According to PBEsol, Ir3Se2Te4 (C2/m) has a unit cell volume (18 atoms) of 396.4 Å³ and a volume per atom of 22.02 Å³.

According to HSE06, tetragonal Cu2AgLi2 (I4/mmm) has a unit cell volume of 140.0 Å³, a number of atoms in the cell of 10 and a volume per atom of 14.00 Å³.

According to r2SCAN+U, Co3V2O8 (Cmc21) has a unit cell volume (Z = 4) of 575.1 Å³.

According to r²SCAN, monoclinic Si3GeO8 (P2) has a unit cell volume of 96.10 Å³, a number of atoms in the cell of 12 and a volume per atom of 8.008 Å³.

At the SevenNet-l3i5 (machine-learned potential) level, tetragonal AlTa (P4/mmm) shows a unit cell volume (Z = 1) of 33.52 Å³.

At the PBEsol level, CoCuNi2 (P2/m) shows a unit cell volume of 84.76 Å³ and a number of atoms in the cell of 8.

According to PBEsol, orthorhombic Al2RhZr (Cmcm) has a unit cell volume (16 atoms) of 265.3 Å³ and a volume per atom of 16.58 Å³.

At the PBEsol level, orthorhombic ZnMo (Cmme) shows a unit cell volume (Z = 4) of 117.0 Å³ and a volume per atom of 14.63 Å³.

At the r2SCAN+rVV10 level, Y2Cu2MgS5 (P21/c) shows a unit cell volume of 741.2 Å³, a number of atoms in the cell of 40 and a volume per atom of 18.53 Å³.

At the PBEsol level, VMo2 (I4/mmm) shows a unit cell volume of 86.82 Å³ and a number of atoms in the cell of 6.

According to r2SCAN+U, orthorhombic Co6OF11 (Amm2) has a unit cell volume (36 atoms) of 412.9 Å³ and a volume per atom of 11.47 Å³.

At the PBEsol level, MgSc2HfO6 (R-3) shows a unit cell volume (hexagonal axes) of 359.1 Å³, a number of formula units Z of 3 and a volume per atom of 11.97 Å³.

At the r2SCAN+rVV10 level, tetragonal Al4Ag5 (I4/mmm) shows a unit cell volume (Z = 2) of 291.6 Å³.

According to r2SCAN+rVV10, triclinic PdNaPCl6 (P-1) has a unit cell volume of 489.8 Å³ and a number of atoms in the cell of 18.

According to r²SCAN, tetragonal Zr5BN4 (I4/m) has a unit cell volume of 250.8 Å³ and a number of formula units Z of 2.

At the r²SCAN level, B1 hafnium nitride shows a unit cell volume (8 atoms) of 91.82 Å³ and a volume per atom of 11.48 Å³.

At the PET-MAD-S 1.6 (machine-learned potential) level, In3AlN3As (R3m) shows a unit cell volume (hexagonal axes, 24 atoms) of 403.0 Å³.

At the PET-OMAD-S (machine-learned potential) level, trigonal Ga3LiNa2S3Se3 (P31m) shows a unit cell volume (Z = 1) of 231.6 Å³ and a volume per atom of 19.30 Å³.

According to r²SCAN, trigonal RhRaLiF6 (P312) has a unit cell volume (Z = 1) of 143.0 Å³.

According to r²SCAN, rhombohedral Si4N5 (R-3) has a unit cell volume (hexagonal axes, 162 atoms) of 1868 Å³ and a volume per atom of 11.53 Å³.

At the r2SCAN+SOC level, MoAgZn2 (P4/mmm) shows a unit cell volume (Z = 1) of 59.82 Å³.

At the PBEsol level, vacancy-ordered double perovskite Rb2SnBr6 (Fm-3m) shows a unit cell volume (Z = 4) of 1201 Å³ and a volume per atom of 33.35 Å³.

At the PBEsol level, orthorhombic LuLa3 (Imm2) shows a unit cell volume (Z = 2) of 263.5 Å³.

At the MACE-MPA-0 (machine-learned potential) level, YAlN2 (P-6m2) shows a unit cell volume of 57.30 Å³, a number of formula units Z of 1 and a volume per atom of 14.32 Å³.

According to r²SCAN, orthorhombic Zn6Ni6Ca (Immm) has a unit cell volume of 342.9 Å³ and a number of atoms in the cell of 26.

According to SOGGA, tetragonal In3PtMn2 (P4/mmm) has a unit cell volume of 99.26 Å³ and a number of atoms in the cell of 6.

According to HSE03, orthorhombic PdTa5 (Cmmm) has a unit cell volume of 209.3 Å³ and a number of formula units Z of 2.

According to CHGNet 0.3.0 (machine-learned potential), beta-nickel monoaluminide has a unit cell volume (Z = 1) of 24.04 Å³.

According to PBE, orthorhombic Ni2PtPd (Pmm2) has a unit cell volume (4 atoms) of 53.37 Å³.

According to PBEsol, trigonal Ga2InAlO6 (P-3m1) has a unit cell volume (10 atoms) of 106.9 Å³.

According to PBEsol, orthorhombic VMg2O3 (Immm) has a unit cell volume (12 atoms) of 112.1 Å³ and a volume per atom of 9.338 Å³.

According to r²SCAN, trigonal GaInAg2O4 (P-31m) has a unit cell volume of 320.1 Å³ and a number of atoms in the cell of 24.